First-principles data

Formula; Symmetry; System; Theory; Remark; Result
magnesium nickel boride (MgNiB₄); #55; -; r²SCAN; -; states at the Fermi level 0.30 per eV per atom
intermetallic Ta₄Rh₅In; #123; -; r²SCAN; -; states at the Fermi level 0.67 per eV per atom
intermetallic NbFeRuZn; #119; -; r²SCAN; -; "mean Bader charge (Nb) 1.01 e; mean Bader charge (Fe) -0.03 e; mean Bader charge (Ru) -1.00 e; mean Bader charge (Zn) 0.03 e"
intermetallic CaPt₂Zn₅; #71; -; r²SCAN; -; states at the Fermi level 0.37 per eV per atom
intermetallic Zn₅Al₃; #65; -; r²SCAN; -; "unscreened plasma energy of free electrons 11.22 eV; least unscreened plasma energy over polarisations 10.94 eV; lowest plasmon 13.92 eV; plasmonic quality −ε1/ε2 at 633 nm 1.3; sunlight absorbed by an opaque piece 11 %; daylight through a 10 nm film 13 %"
sodium gadolinium iodide (NaGdI₄); #10; -; HSE06; -; "computed least direct gap 3.53 eV; density 4.39 g/cm³"
lutetium aluminum carbide (LuAl₃C₃); #194; hole transport; r²SCAN+SOC; The undoped crystal's own electrons and holes change the coefficient by 10 μV/K or more up to 10¹⁹ per cm³ at 600 K and up to 10²⁰ at 900 K, and the second set's often at heavier doping and lower temperature too. Those values, of which some even have their sign reversed, hang on the gap, and on giving electrons and holes the same relaxation time. r2SCAN usually makes a gap too narrow. HSE06 gives these bands a gap of 0.70 eV; "Seebeck coefficient at 900 K (doping 1e+18 per cm³) -82 μV/K; Seebeck coefficient at 900 K (doping 1e+20 per cm³) 173 μV/K; Seebeck coefficient at 900 K (doping 1e+21 per cm³) 90 μV/K"
cesium silver bismuth sulfide (CsAg₂BiS₃); #14; -; r²SCAN shifted to the HSE06 gap+SOC; -; "computed onset above band gap 0.35 eV; onset of direct absorption at 10 per μm 2.14 eV; direct absorption at 589 nm 9.2 per μm; efficiency of an ideal solar cell 0.5 μm thick by direct absorption 22.9 %"
UFe2P2; P4/nmm; +1.5% biaxial strain in the (001) plane; MACE-MPA-0 (machine-learned potential); -; volume 13.6 Å³ per atom
magnesium zinc silicide (MgZnSi); #62; -; r²SCAN; -; "interband ε2 (0.5 eV) 13; interband ε2 (0.75 eV) 10; interband ε2 (1 eV) 6.2; interband ε2 (1.25 eV) 7.0; interband ε2 (1.5 eV) 13; interband ε2 (2 eV) 28"
LiNbO3-type PbZnO₃; -; n-type carriers; HSE06+SOC; -; "Seebeck coefficient at 900 K (doping 1e+18 per cm³) -430 μV/K; Seebeck coefficient at 900 K (doping 1e+19 per cm³) -240 μV/K; Seebeck coefficient at 900 K (doping 1e+20 per cm³) -88 μV/K"
alpha-Zn2V2O7; C2/c; holes; r²SCAN+SOC; -; "highest power factor over relaxation time (300 K) 11 ×10¹⁰ W/(m K² s); highest power factor over relaxation time (600 K) 18 ×10¹⁰ W/(m K² s); highest power factor over relaxation time (900 K) 19 ×10¹⁰ W/(m K² s)"